Computed values

r²SCAN run on Ca3Lu3Ir3PtGe2Si4 in Cm, interstitial He finished: binding energy of one added He atom = -0.99 eV, volume that one added He atom takes up = 2.7 Å³, change of the cell's net moment with one He atom added = 0.00 μB